DFT results

Crystal	Symmetry	Case	Functional	Remark	Result
C<sub>6</sub>H<sub>14</sub>N<sub>4</sub>O<sub>8</sub>S<sub>2</sub>	Cc	-	r2SCAN+rVV10	-	Bader partial charge averaged over C sites 0.25 e; Bader partial charge averaged over H sites 0.47 e; Bader partial charge averaged over O sites -1.41 e; Bader partial charge averaged over N sites -1.22 e; Bader partial charge averaged over S sites 4.05 e
CaGeSe<sub>2</sub>	P2<sub>1</sub>/m	-	r2SCAN+rVV10	-	minimum Ge–Se interatomic distance 2.64 angstrom; minimum Ca–Se interatomic distance 2.90 angstrom
CsNaTeCl<sub>6</sub>	P312	-	r2SCAN+rVV10	-	E(VB) − E(VB−1) 0.83 eV
Nb<sub>2</sub>PtSe<sub>2</sub>S<sub>4</sub>	C2/m	-	r2SCAN+rVV10	-	elastic stiffness C44 26.1 GPa; elastic stiffness C55 13.3 GPa; elastic stiffness C66 12.2 GPa; elastic stiffness C15 6.0 GPa; elastic stiffness C25 -0.5 GPa; elastic stiffness C35 7.9 GPa
Pb<sub>3</sub>SnBr<sub>6</sub>Cl<sub>2</sub>	C2/m	-	r2SCAN+rVV10 shifted to the HSE06 gap	-	refractive index in the long-wavelength limit 2.20; high-frequency dielectric constant ε<sub>∞</sub> 4.86; refractive index at a wavelength of 589 nm 2.34; long-wavelength Δn 0.094; birefringence at 589 nm 0.116; Abbe number V<sub>d</sub> 11
TiNbVAl	F-43m	-	r2SCAN	-	theoretical band gap of the insulating spin channel 0.73 eV
orthorhombic ZrO<sub>2</sub>(110)/cubic HfO<sub>2</sub>(110) junction	-	-	r2SCAN+rVV10	-	ideal work of separation 3.72 J/m^2; shortest film–substrate distance 2.13 angstrom; dipole potential step across the interface 0.00 eV
Cu2ZnF6	Pnnm	-	r2SCAN	-	E(VB) − E(VB−1) in the spin channel of the valence-band maximum 0.17 eV
NaAg2Bi3S6	C2/m	-	r2SCAN	-	Bader partial charge averaged over Na sites 0.86 e; Bader partial charge averaged over Ag sites 0.50 e; Bader partial charge averaged over Bi sites 1.35 e; Bader partial charge averaged over S sites -0.98 e
Co<sub>4</sub>Pd<sub>3</sub>	I4/mmm	-	r2SCAN	-	absorption cross section per unit volume of a small sphere in water from 400 to 700 nm 15 μm²/μm³; absorption cross section per unit volume of a small sphere in water from 700 to 1350 nm 2.7 μm²/μm³
Y<sub>6</sub>GaTe<sub>3</sub>Se<sub>2</sub>	C2/m	-	r2SCAN+rVV10	-	absorption cross section per unit volume of a small sphere in water from 400 to 700 nm 19 μm²/μm³; absorption cross section per unit volume of a small sphere in water from 700 to 1350 nm 13 μm²/μm³
(110)-oriented AlThF<sub>7</sub> surface	P2<sub>1</sub>2<sub>1</sub>2<sub>1</sub>	-	r2SCAN	-	E<sub>surf</sub> 0.6 J/m^2
Cs2PaU3O12	R-3m	-	r2SCAN	-	magnitude of the U spin magnetic moment with spin-orbit coupling 0.24 Bohr magnetons; net spin magnetic moment including spin–orbit interaction 0.83 μB per formula unit
La<sub>3</sub>TeO<sub>7</sub>	Cmcm	-	r2SCAN	-	imaginary part of the interband dielectric function at 0.5 eV 0.02; imaginary part of the interband dielectric function at 0.75 eV 0.02; imaginary part of the interband dielectric function at 1 eV 0.02; imaginary part of the interband dielectric function at 1.25 eV 0.01; imaginary part of the interband dielectric function at 1.5 eV 0.01; imaginary part of the interband dielectric function at 2 eV 0.00
Gd<sub>3</sub>Lu<sub>4</sub>ScH<sub>8</sub>O<sub>8</sub>	P1	-	r2SCAN	-	density ρ 7.08 g/cm^3; E<sub>hull</sub> (compound itself excluded from the hull) 65 meV atom⁻¹; atomisation energy per atom 5.50 eV atom⁻¹
amorphous SiO<sub>2</sub> with a SnZr overlayer	-	-	r2SCAN with HSE06 band edges	a learned potential made the glass; doubtful	hole barrier height 5.022 eV
PIO<sub>4</sub>	C2/c	-	r2SCAN	-	electron mass 15° off the [10−1] direction 0.62 m_e; electron mass 15° off the [101] direction 2.8 m_e; effective electron mass in the b direction 2.9 m_e
Sc<sub>3</sub>Sn	I4/mmm	-	r2SCAN	-	imaginary part of the interband dielectric function at 0.5 eV 34; imaginary part of the interband dielectric function at 0.75 eV 38; imaginary part of the interband dielectric function at 1 eV 28; imaginary part of the interband dielectric function at 1.25 eV 23; imaginary part of the interband dielectric function at 1.5 eV 19; imaginary part of the interband dielectric function at 2 eV 19
Y<sub>4</sub>Ag	I4/mmm	-	r2SCAN	-	largest on-site spin moment (sphere-integrated) 0.14 Bohr magnetons
(110)-oriented Pt<sub>3</sub>Pd<sub>2</sub> surface	I4/mmm	5.8 Å film	rev-vdW-DF2	-	theoretical band-gap energy 0.0 eV
V<sub>4</sub>InGaC<sub>2</sub>	P-6m2	-	PBEsol	-	lowest q = 0 optical phonon frequency ν<sub>opt</sub> (minus sign if imaginary) 78.54 cm-1; phonon-limited in-plane resistivity ρ<sub>ab</sub> at 300 K 18.41 μΩ·cm; phonon-limited resistivity along the c axis at 300 K 42.28 μΩ·cm; total EPC strength λ 0.291; electron mean free path at 300 K 6.028 nm
TiAu<sub>2</sub>	I4/mmm	-2.4% biaxial strain in the (100) plane	PBEsol	-	lowest q = 0 optical phonon frequency ν<sub>opt</sub> (minus sign if imaginary) 117.7 cm-1
CsMg2Zn2As3	Pmmm	Au substituting for Zn, 1 in 8	HSE06	doubtful: it includes the strain energy of another functional's geometry	energy of substitution 1.0 eV
La4RhSn	C2/c	-	r2SCAN	-	number of 5s electrons per tin atom in filled states 1.4; mean energy of the filled tin 5s states measured from the Fermi level -7.08 eV; number of 5p electrons per tin atom in filled states 2.9; mean energy of the filled tin 5p states measured from the Fermi level -1.76 eV
In<sub>2</sub>Al<sub>2</sub>PBi<sub>3</sub>	P3m1	-	r2SCAN	-	density ρ 6.115 g/cm^3; average nearest-neighbour interatomic distance 2.660 angstrom; lattice parameter a 4.475 angstrom; unit cell dimension c 14.74 angstrom; mean bond length between the Bi site and its 4 nearest neighbours 2.800 angstrom
InAl<sub>2</sub>BN<sub>4</sub>	P-42m	+2.4% uniaxial strain along [001]	DD-PBE0	-	theoretical smallest valence-to-conduction band gap at the same k-point 3.438 eV
La<sub>2</sub>Mn<sub>3</sub>Cu<sub>9</sub>As<sub>7</sub>	P-6	-	r2SCAN	-	density ρ 6.98 g/cm^3; E<sub>hull</sub> (compound itself excluded from the hull) 93 meV atom⁻¹; atomisation energy per atom 3.88 eV atom⁻¹
CaCu<sub>2</sub>O<sub>2</sub>	I4<sub>1</sub>/amd	-	SevenNet-l3i5 (machine-learned potential)	-	mean atomic volume 13 Å^3/atom
TaIrSi	Pnma	electrons	r2SCAN + spin-orbit coupling	The undoped crystal's own electrons and holes change the coefficient by 10 μV/K or more up to 10²¹ per cm³ at 300 K, up to 10²¹ at 600 K and up to 10²¹ at 900 K, and the second set's often at heavier doping and lower temperature too. Those values hang on the overlap, and on giving electrons and holes the same relaxation time. HSE06 gives these bands no gap	peak thermoelectric power factor per relaxation time at 300 K 0.046 ×10¹⁰ W/(m K² s); peak thermoelectric power factor per relaxation time at 600 K 0.33 ×10¹⁰ W/(m K² s); peak thermoelectric power factor per relaxation time at 900 K 0.91 ×10¹⁰ W/(m K² s)
Al<sub>2</sub>O<sub>3</sub>-B<sub>2</sub>O<sub>3</sub>-SiO<sub>2</sub>-CaO glass (18.6 mol% SiO<sub>2</sub>, 16.9 mol% B<sub>2</sub>O<sub>3</sub> and 11.9 mol% CaO, balance Al<sub>2</sub>O<sub>3</sub>)	-	-	r2SCAN+rVV10	a learned potential made the glass	density ρ 2.85 g/cm^3
LiNd<sub>2</sub>HO<sub>3</sub>	Immm	-	r2SCAN	-	average ħω_LO 68 meV
AgZnInTe3	Cm	Fe on Zn's site, in the growth that favours it most	r2SCAN+rVV10 with HSE06 band edges	-	formation energy (E<sub>F</sub> = E<sub>g</sub>/2) 0.41 eV